DFT results

We ran r2SCAN+rVV10 on melt-quenched amorphous GeSiTeSe (atomic ratio Ge:Si:Te:Se = 20:30:19:31) (remark: a learned potential made the glass) and found that its density is 4.112 g/cc, its Young's modulus (Y) is 27.672 GPa, its average CN is 2.997, its avg. bond length is 2.450 Å and its formation energy relative to the pure elements is -0.108 eV atom⁻¹.
We ran MACE-MPA-0 (machine-learned potential) on Ge6STe5 [P-3m1] and found that its lowest zone-center optical phonon frequency (negative if imaginary) is -92.71 1/cm.
When Pa2RhC2 [I4/mmm] is calculated with r2SCAN, the average QTAIM atomic volume of Pa is 17.9 Å3, the average QTAIM atomic volume of Rh is 19.6 Å3 and the average QTAIM atomic volume of C is 11.8 Å3.
When ScZrSb [I4/mmm] is calculated with r2SCAN, the Zr quadrupolar coupling constant C_Q (absolute value) is 9.64 MHz, the highest nuclear quadrupole resonance frequency of zirconium is 2.83 MHz, the V_zz(Sb) is -0.46 ×10²¹ V/m², the Sb quadrupolar asymmetry parameter η_Q is 0.00, the Sb quadrupolar coupling constant C_Q (absolute value) is 6.10 MHz and the highest nuclear quadrupole resonance frequency of antimony is 1.83 MHz.
When BaSr2Al2 [Cmc21] is calculated with r2SCAN+rVV10, the elastic constant C44 is 8.7 GPa, the elastic constant C55 is 15.6 GPa and the elastic constant C66 is 5.6 GPa.
When ZrAuAl [P63mc] (with the lattice vectors of ZrAuGa) is calculated with PBEsol, the e-ph resistivity at 300 K (I ∥ ab) is 34.44 uOhm cm, the c-axis ρ_e-ph at 300 K is 65.67 uOhm cm, the electron-phonon coupling parameter is 0.209 and the 300 K electron mean free path is 12.22 nm.
We ran r2SCAN on ordered Mg0.5Zn0.5S [Pna21] and found that its band gap pressure coefficient is 74.1 meV/GPa, its theoretical derivative of the band gap with respect to ln V is -5.06 eV, its theoretical derivative of the smallest direct gap with respect to ln V is -5.06 eV and its bulk modulus of elasticity is 68.3 GPa.
When K2SiP2 [Ibam] is calculated with HSE06, the theoretical E_g^dir is 2.554 eV.
We ran the RPA on formation and cohesion (on r2SCAN's orbitals) on Li3BO3 [P21/c] and found that its cohesive energy E_coh from ACFDT-RPA is 4.93 eV atom⁻¹ and its formation energy from exact exchange plus RPA correlation (EXX+RPA) is -2.467 eV atom⁻¹.
We ran r2SCAN+rVV10 on Ca2YSe3 [Immm] and found that its atomic volume is 24.7 Å3/atom.
We ran PET-OMAD-S (machine-learned potential) on GeN2 [Pa-3] (on the lattice of SiN2) and found that its lowest zone-center optical phonon frequency (negative if imaginary) is 245.6 1/cm.
When a neutral Br-on-Na antisite (site 2 of 2) in CsNa2YBr6 [R3] (30-atom host supercell, chemical potentials taken from the elemental phases) is calculated with r2SCAN, the energy of formation is 3.91 eV.
When Rb2KNpCl8 [P2/m] is calculated with r2SCAN+rVV10, the E_form is -2.05 eV atom⁻¹.
We ran r2SCAN on Au2Zn [Cmcm] and found that its L* value is 87, its a* value is 3, its CIE b* is 9 and its C* value in CIELAB color space is 9.
We ran TASK on NaLiZnO2 [P3m1] and found that its hole effective mass (harmonic mean over directions) is 1.409 m₀.
When Ga3AlN2Sb2 [R3m] is calculated with HSE06, the E_form is 0.15 eV atom⁻¹.
When single-layer MoSe2 in contact with PtTe is calculated with r2SCAN+rVV10, the work of separation without relaxation is 0.341 J/m^2, the interfacial spacing is 3.429 Å, the contact work function is 4.794 eV and the vacuum level (VL) shift due to the added sheet is 0.042 eV.
When AuIn [Pnma] is calculated with rMS-RPBEl, the atomic volume is 21.1 Å3/atom.
When KPuO2(NO3)3 [C2/c] is calculated with r2SCAN shifted to the HSE06 gap, the direct optical absorption onset E_onset at 1 μm⁻¹ is 4.30 eV, the theoretical E_onset − E_g is 0.80 eV, the direct optical absorption onset E_onset at 10 μm⁻¹ is 4.82 eV, the α_direct at λ = 589 nm is 0.00 per μm and the ideal solar cell efficiency η (thickness L = 0.5 μm, direct absorption) is 0.2 %.
When the hexagonal Nb2AlC(0001)/fcc Cu(100) interface, coincidence cell 4 is calculated with r2SCAN+rVV10, the interfacial work of separation is 4.25 J/m^2, the shortest nearest-neighbor distance across the interface is 2.52 Å and the ΔΦ (film relative to the substrate) is 0.290 eV.
We ran HSE06 on a defect pair of Li incorporated on the Zn sublattice and S incorporated on the O sublattice in wurtzite zinc oxide [P63mc] (remark: Li_Zn–S_O(+5) can rearrange into a lower defect; Li_Zn–S_O(+5) may not be converged; a level of Li_Zn(0) may be missing; Li_Zn probably holds its hole too weakly here; the host may rearrange around S_O(+2)) and found that its binding energy for Li_Zn^× + S_O^•• + 3 h⁺ ⇌ (Li_Zn-S_O)^••••• (> 0 is attractive) is 3.31 eV.
When Ca2PtGe3 [P6/mmm] is calculated with r2SCAN, the T_c assuming an effective Coulomb repulsion μ* of 0.10 is 0.00 K and the T_c assuming an effective Coulomb repulsion μ* of 0.16 is 0.00 K.
When RbMnTe2 [I-4m2] is calculated with r2SCAN+rVV10, the average QTAIM atomic volume of Rb is 28.3 Å3, the average QTAIM atomic volume of Mn is 16.2 Å3 and the average QTAIM atomic volume of Te is 46.7 Å3.
We ran r2SCAN on KLa2NbO6 [C2/m] (T = 300 K) and found that its phonon thermal conductivity along the a axis is 3.9 W/(m K), its κ_L along b is 4.6 W/(m K) and its lattice thermal conductivity along [001] is 3.1 W/(m K).
We ran HSE06 on F incorporated on the S sublattice in ordered Sc2Se0.5S2.5 [C2/m] (4i position, fractional coordinates 0.34, 0, 0.67) and found that its (+/0) CTL above the VBM is 0.97 eV and its (+/0) CTL below the CBM is 0.02 eV.
We ran r2SCAN+rVV10 on In2S3 (indium sulfide) [R-3m] and found that its E_exf is 17.2 meV/Å².
We ran RPA+ on r2SCAN's orbitals on O migration by the vacancy mechanism in HfO2 (polar orthorhombic, charge +2) (remark: not checked against measurements) and found that its single-hop diffusion barrier at the second-shortest hop distance of 2.54 Å is 0.53 eV.
We ran r2SCAN on Fe2RhCu [Cmmm] and found that its 450 nm reflectance is 59 %, its 550 nm reflectance is 60 %, its 633 nm reflectance is 62 % and its 650 nm reflectance is 62 %.
When InSbO3 [R3m] is calculated with r2SCAN, the a-axis lattice constant is 5.961 Å, the c-axis length is 7.695 Å, the density is 5.987 g/cc, the mean nearest-neighbour distance is 2.016 Å, the distance from antimony to the closest atom in its first coordination shell is 1.997 Å and the d_max from Sb to its first coordination shell is 1.997 Å.
We ran HSE06 on CaCoPH [R-3m] and found that its E_form is -0.44 eV atom⁻¹.
We ran r2SCAN shifted to the HSE06 gap on SrLuCuSe3 [Cmcm] and found that its long-wavelength index of refraction is 2.56, its clamped-ion dielectric permittivity ε(∞) is 6.55, its index of refraction at 589 nm is 2.75, its birefringence in the long-wavelength limit is 0.070, its birefringence (λ = 589 nm) is 0.090 and its direct optical absorption onset E_onset at 1 μm⁻¹ is 2.74 eV.
We ran HSE06 with spin–orbit coupling on electrons in Bi6HfO8(PO4)2 [C2] and found that its highest power factor normalised by the relaxation time at 300 K is 6.1 ×10¹⁰ W/(m K² s), its highest power factor normalised by the relaxation time at 600 K is 13 ×10¹⁰ W/(m K² s) and its highest power factor normalised by the relaxation time at 900 K is 17 ×10¹⁰ W/(m K² s).